DFT results

| crystal | space group | theory | result |
|---|---|---|---|
| Y2RhSbO7 | Imma | DFT-r2SCAN | E above hull 0.0 meV/atom; E_coh 5.84 eV per atom; density 6.36 g/cc; formation energy per atom including spin-orbit coupling -2.557 eV per atom |
| Y2CoRhB2N2 | P-4m2 | DFT-r2SCAN | bulk modulus (K) 205 GPa |
| SnTe2 | Fd-3m | DFT-r2SCAN | ΔEf -0.13 eV per atom |
| Ti2Ni2IrCuAl2 | P-4m2 | DFT-r2SCAN | 3d orbital population per Ti atom (occupied states) 2.9; Ti 3d-band center vs. EF (occupied states) -2.68 eV; 3d orbital population per Ni atom (occupied states) 8.9; Ni 3d-band center vs. EF (occupied states) -2.37 eV; 5d orbital population per Ir atom (occupied states) 8.1; Ir 5d-band center vs. EF (occupied states) -3.82 eV |